First-principles data

tetragonal Rb2GeCl4 [No. 139] / r2SCAN / total magnetic moment 0.00 μB/formula unit